DFT results

r2SCAN+U gives Ni2Te3O8 (C2/c) an average on-site force constant of Ni of 187 N/m, an average on-site force constant of Te of 424 N/m and an average on-site force constant of O of 211 N/m.

r2SCAN+rVV10 predicts that C6H18Cl4P2Re (P21/c, #14) has an E_above_hull of 3 meV per atom, a cohesive energy of the solid of 3.89 eV/atom, a crystal density of 2.26 g cm⁻³ and an E_form (SOC) of -0.379 eV/atom.

optB86b-vdW predicts that K2Li2ThS4 (C2/m, #12) (remark: doubtful) has a hole conductivity effective mass (directional harmonic mean) of 4.413 m_0.

HSE06 + SOC predicts that the junction between InP and In0.875Ga0.125As0.375P0.625 on a (110) InP substrate has a conduction band lineup (second layer measured from the first layer) of -0.170 eV, a valence band lineup (first layer measured from the second layer) of -0.220 eV, a calculated energy gap of the first layer of 1.384 eV and a calculated energy gap of the second layer of 0.994 eV.

GGA-PBEsol predicts that Ba2HfPdO6 (Fm-3m, #225) has a ν (Hill average) of 0.252, a longitudinal wave velocity of the polycrystalline aggregate of 6.130 km/s, a polycrystalline transverse sound velocity of 3.530 km/s and a θ_D from the mean sound velocity of 492.5 K.

MS1 predicts that copper germanium telluride (Cc, #9) (remark: doubtful: it includes the strain energy of another functional's geometry) has an energy relative to the Imm2 ordering of 3.026 meV per atom.

r²SCAN gives HgZnS2 (I-42d, #122) a Bader volume averaged over Hg sites of 24.5 Å3, a Bader volume averaged over Zn sites of 13.3 Å3 and a Bader volume averaged over S sites of 26.1 Å3.

r2SCAN+D4 predicts that CsKTe (R-3m) has a minimum optical phonon frequency ω_min at the Γ point (imaginary modes negative) of 29.96 cm^-1, a one-third of the trace of the high-frequency dielectric tensor of 3.312, a n_∞ (orientational average) of 1.820 and a birefringence (n_e − n_o) of -0.012.